formula & symmetry & method & remark & result \\
\hline
δ-HAlO2 & Pmn2_1 & PBE+D3(BJ) & - & volume of the conventional unit cell (8 atoms) 57.24 Å³ \\
NaLiFe2F6 (sodium lithium iron fluoride) & Amm2 & SevenNet-l3i5 (machine-learned potential) & doubtful: it relaxed to a cell whose proportions differ from the given one's by over 8% & unit cell volume 239.1 Å³; number of formula units Z 2 \\
MgZn2O3 & P63mc & r2SCAN & - & cell volume 141.7 Å³; number of atoms in the cell 12 \\
CaYIr2Rh2 intermetallic & Imm2 & r2SCAN+SOC & - & volume of the unit cell 212.3 Å³; number of atoms in the cell 12 \\
La4Ga2Sn5 intermetallic & P2/m & r2SCAN+rVV10 & - & volume of the unit cell 311.7 Å³; number of formula units Z 1; volume per atom 28.34 Å³ \\
BaAg2CuF8 (barium silver copper fluoride) & I-4 & r2SCAN & - & unit cell volume (24 atoms) 334.6 Å³ \\
TiNbSiC & P-6m2 & PBEsol & - & cell volume V (8 atoms) 104.6 Å³ \\
In2Po2O7 & Fd-3m & r2SCANh & - & unit cell volume (88 atoms) 1170 Å³; volume per atom 13.30 Å³ \\
Sc4Sb2PS & P4/mmm & PET-OMAD-S (machine-learned potential) & - & volume of the unit cell 170.2 Å³; number of formula units Z 1 \\
Y4CN & Imma & r2SCAN & - & volume of the unit cell (24 atoms) 525.1 Å³ \\
BiSb3Te6 & Imm2 & r2SCAN & - & cell volume (20 atoms) 649.3 Å³ \\
Ba2TiO4 (barium titanium oxide) & I4/mmm & PBE & - & conventional cell volume (14 atoms) 219.7 Å³; volume per atom 15.69 Å³ \\
MgPtGa3 & I4mm & PBEsol & - & unit cell volume 175.3 Å³; number of atoms in the cell 10; volume per atom 17.53 Å³ \\
Sn3Si6C & Imm2 & HSE06 & - & cell volume (Z = 2) 432.8 Å³; volume per atom 21.64 Å³ \\
SrIrGe2 (strontium iridium germanide) & R-3m & MACE-MPA-0 (machine-learned potential) & - & cell volume V (hexagonal axes) 261.4 Å³; number of formula units Z 3 \\
Fr2TlAlCl6 & Fm-3m & r2SCAN+rVV10 & - & unit-cell volume 1230 Å³; number of atoms in the cell 40 \\
CdHgS2 (cadmium mercury sulfide) & R3m & MACE-MPA-0 (machine-learned potential) & - & unit cell volume (hexagonal axes, 12 atoms) 320.7 Å³; volume per atom 26.72 Å³ \\
HfAu5Al4 intermetallic & P4/mmm & r2SCAN & - & unit cell volume (10 atoms) 167.0 Å³; volume per atom 16.70 Å³ \\
YPd2Sn & Fm-3m & PBEsol & - & unit-cell volume 299.9 Å³; number of atoms in the cell 16; volume per atom 18.74 Å³ \\
Mg3ZnY2Si4 (magnesium zinc yttrium silicide) & Fmmm & PET-MAD-S 1.6 (machine-learned potential) & - & unit cell volume 769.8 Å³; number of formula units Z 4 \\
vacancy-ordered double perovskite Cs2TeCl6 & - & r2SCAN & - & unit cell volume (Z = 4) 1173 Å³; volume per atom 32.59 Å³ \\
Tb2FeNiC2 (terbium iron nickel carbide) & P4_2/mnm & r2SCAN & - & cell volume V (Z = 2) 186.1 Å³ \\
Li7Cu intermetallic & C2/m & PET-OMat-S (machine-learned potential) & - & cell volume 282.4 Å³; number of atoms in the cell 16 \\
Ti3CuZn2 intermetallic & P4/mmm & r2SCAN & - & cell volume V 89.88 Å³; number of atoms in the cell 6; volume per atom 14.98 Å³ \\